According to r2SCAN+rVV10, BaCe2ZnP4 in Cmcm has an effective electron mass in the a direction of 1.6 m0, a c-axis electron effective mass of 6.0 m0 and an electron m* (∥ b) of 6.2 m0. At the DFT-r2SCAN level, LaNiAl6 in P4/mmm shows a worst-axis ρ0λ of 27.2 ×10⁻¹⁶ Ω m². At the DFT-r2SCAN level, the (101) surface of Ca11Si4O18S in I4/mmm (ending in CaS over Ca, from the bulk band edges) shows an E_vac − E_CBM of 0.6 eV. At the r2SCAN+U+rVV10 level, CsTlFe2Cl6 in C2/c shows a mean atomic volume of 30 Å³/atom. According to r2SCAN+rVV10, SbAs in Pbam has a density of 5.95 g/cm^3, an energy above the convex hull of competing phases of 28 meV atom⁻¹, a cohesive energy per atom of 2.91 eV/atom and a DOS at the Fermi level of 0.04 per eV per atom. As measured, SbAs (hexagonal, R-3m) has a density of 6 g/cm³ (298 K). According to DFT-r2SCAN, Au8InGe2 in C2/m has a width of the photon-energy range with hyperbolic dispersion of 0.00 eV and an average interband ε₂ between 800 and 2500 nm of 71. At the DFT-r2SCAN level, PbHgTc2O8 in R-3m shows a mean atomic volume of 20 Å³/atom. At the DFT-r2SCAN level, Y4Mg3Fe in P4/mmm shows a ⟨μ_spin(Fe)⟩ within atomic spheres of 2.96 μB.